Simulation summary

According to r²SCAN, against HSE06's band edges, the point defect P<sub>S</sub> in Be<sub>3</sub>SeS<sub>2</sub> (No. 36) has an acceptor transition level relative to the valence band maximum of 1.22 eV, a distance of the deepest charge transition level from the closer band edge of 1.22 eV, an acceptor PL peak energy of 2.74 eV and a classical carrier capture barrier ΔE<sub>b</sub> of 3.97 eV.
According to r²SCAN, against HSE06's band edges, the point defect O<sub>i</sub> in wurtzite-stannite Cu<sub>2</sub>HgGeS<sub>4</sub> has an acceptor transition level relative to the valence band maximum of 1.11 eV and a distance of the deepest charge transition level from the closer band edge of 0.07 eV.
At the r²SCAN, against HSE06's band edges level, the point defect Pb<sub>Ti</sub> in barium hexatitanate (No. 2) shows an acceptor transition level relative to the valence band maximum of 3.20 eV and a distance of the deepest charge transition level from the closer band edge of 1.11 eV.
At the r²SCAN, against HSE06's band edges level, Cr on Si's site in Ge3Si (P-4m2) shows an acceptor transition level relative to the valence band maximum of 0.55 eV and a distance of the deepest charge transition level from the closer band edge of 0.36 eV.
According to r²SCAN+rVV10, against HSE06's band edges, the point defect As<sub>Se</sub> in cinnabar-type mercury selenide has an acceptor transition level relative to the valence band maximum of 0.47 eV and a distance of the deepest charge transition level from the closer band edge of 0.47 eV.
According to r²SCAN, against HSE06's band edges, the point defect O<sub>i</sub> in InAl<sub>2</sub>P<sub>3</sub> (No. 9) has an acceptor transition level relative to the valence band maximum of 1.67 eV and a distance of the deepest charge transition level from the closer band edge of 0.65 eV.
At the a hydrogen-like model (on r²SCAN's band mass) level, the point defect P<sub>Te</sub> in Al<sub>2</sub>GeTe (No. 122) (remark: a hydrogen-like estimate) shows an acceptor transition level relative to the valence band maximum of 0.04 eV and a distance of the deepest charge transition level from the closer band edge of 0.04 eV.
According to r²SCAN+rVV10, against HSE06's band edges, the point defect O<sub>i</sub> in alacranite (As<sub>8</sub>S<sub>9</sub>) has an acceptor transition level relative to the valence band maximum of 1.92 eV and a distance of the deepest charge transition level from the closer band edge of 0.47 eV.